Simulation summary

According to r2SCAN + spin-orbit coupling, Co3Si (P6_3/mmc) has a MAE per unit volume of -4.65 MJ/m³, an anisotropy energy E_ani of -0.41 meV per magnetic atom and a magnetization due to electron spin of 1.08 T.
At the r2SCAN + spin-orbit coupling level, ZrTiMn2 (P4/mmm) shows a MAE per unit volume of 0.55 MJ/m³, an anisotropy energy E_ani of 0.12 meV per magnetic atom, an anisotropy field of 2.0 T, a magnetic hardness parameter κ of 1.22, a theoretical maximum energy product of 93 kJ/m³ and a magnetization due to electron spin of 0.68 T.
At the r2SCAN + spin-orbit coupling level, V2FePt9 (P4/mmm) shows a MAE per unit volume of 5.64 MJ/m³.
According to r2SCAN + spin-orbit coupling, Co5Ga6 (Immm) has a MAE per unit volume of 0.49 MJ/m³ and an anisotropy energy E_ani of 0.083 meV per magnetic atom.
According to r2SCAN + spin-orbit coupling, VFeNiGa (I-4m2) has a MAE per unit volume of -0.49 MJ/m³ and an anisotropy energy E_ani of -0.15 meV per magnetic atom.
At the r2SCAN + spin-orbit coupling level, V3Ru4Ga (Pmmm) shows a MAE per unit volume of 0.093 MJ/m³, an anisotropy energy E_ani of 0.021 meV per magnetic atom and a magnetization due to electron spin of 0.15 T.
According to r2SCAN + spin-orbit coupling, Ni3VSe2S2 (Cmm2) has a MAE per unit volume of 0.16 MJ/m³, an anisotropy energy E_ani of 0.051 meV per magnetic atom, an anisotropy field of 1.8 T, a magnetic hardness parameter κ of 2.01, a theoretical maximum energy product of 10 kJ/m³ and a magnetization due to electron spin of 0.22 T.
At the r2SCAN + spin-orbit coupling level, Hg2InF8 (C2/m) shows a MAE per unit volume of 0.78 MJ/m³, an anisotropy energy E_ani of 0.39 meV per magnetic atom and a magnetization due to electron spin of 0.07 T.
At the r2SCAN + spin-orbit coupling level, Fe4Ni15Rh (P4/mmm) shows a MAE per unit volume of -0.89 MJ/m³, an anisotropy energy E_ani of -0.064 meV per magnetic atom and a magnetization due to electron spin of 1.30 T.
According to r2SCAN + spin-orbit coupling, FrVI3 (P6_3/mmc) has a MAE per unit volume of -0.21 MJ/m³ and an anisotropy energy E_ani of -0.26 meV per magnetic atom.
According to r2SCAN + spin-orbit coupling, WCrPt6 (P4/mmm) has a MAE per unit volume of -3.15 MJ/m³, an anisotropy energy E_ani of -2.4 meV per magnetic atom and a magnetization due to electron spin of 0.42 T.
At the r2SCAN + spin-orbit coupling level, ThCr2Si2-type BaCo2As2 shows a MAE per unit volume of 1.03 MJ/m³ and an anisotropy energy E_ani of 0.32 meV per magnetic atom.